double perovskite Ba2DySbO6, Er dopant on a Dy site (ErDy), growth conditions most conducive to defect formation by r2SCAN with HSE06 band edges (remark: further charges may be stable) → formation energy with Fermi level at valence band top (charge 0) 0.03 eV
NbAu2(10-10) on a Sr3SiO5(110) substrate, fit 2 by r2SCAN+rVV10 with HSE06 band edges (remark: this method failed a lab check: a barrier's change between two metals on one substrate) → electron barrier 2.36 eV, hole barrier 3.26 eV
YPd4Al3 (R-3m), neutral antisite Pd on the Y sublattice (PdY), relative to the pure elements, supercell of 32 atoms by SevenNet-0 (machine-learned potential) → formation energy 1.80 eV
RbMnHP3O10 (C2/c) by r2SCAN+U → magnetic moment 0.25 μB/atom
Sr2WTiO6 (C2/m) by PBEsol → lattice constant a 9.625 Å, lattice constant b 5.557 Å, lattice constant c 5.558 Å, density 6.881 g/cm³, mean distance to the nearest neighbour 2.119 Å, β of the conventional cell 125.3 °
amorphous hafnium scandium oxynitride (Sc/(Hf+Sc) = 0.3, N/(N+O) = 0.5) by r2SCAN+rVV10 (remark: a learned potential made the glass) → Cahill-Pohl minimum thermal conductivity at 300 K 0.93 W/(m K), Cahill-Pohl minimum thermal conductivity at high temperature 1.0 W/(m K), longitudinal speed of sound 5.01 km/s, transverse speed of sound 2.63 km/s
C9H13NO4 (Cc) by r2SCAN+rVV10 shifted to the HSE06 gap → refractive index at long wavelengths 1.72, electronic permittivity 2.95, refractive index at 589 nm 1.76, birefringence at long wavelengths 0.196, birefringence at 589 nm 0.231, Abbe number 22
Y2NiCuC (P4/mmm) by r2SCAN → colour CIELAB (L*) 73, colour CIELAB (a*) 1, colour CIELAB (b*) -3, colour CIELAB (C*) 3
SrPbS2 (P4/mmm) by r2SCAN+rVV10 shifted to the HSE06 gap → refractive index at long wavelengths 2.93, electronic permittivity 8.61, refractive index at 589 nm 3.53, birefringence at long wavelengths 0.027, birefringence at 589 nm 0.025, onset of direct absorption at 1 per μm 1.52 eV
Ta3H2 (C2/m) by r2SCAN → permittivity at 633 nm (ε1) 3.5, permittivity at 633 nm (ε2) 22
ZrTiNi2 (P21/m) by r2SCAN → field gradient Vzz (Zr) -1.91 ×10²¹ V/m², field gradient's asymmetry (Zr) 0.80, quadrupole coupling size (Zr) 8.11 MHz, highest NQR line (Zr) 2.22 MHz, field gradient Vzz (Ti) 1.43 ×10²¹ V/m², field gradient's asymmetry (Ti) 0.37
low-temperature LiGaSi2O6 clinopyroxene by r2SCAN → hole mass (along c) 3.4 m_e, hole mass (along b) 11 m_e, hole mass (normal to the bc plane) 29 m_e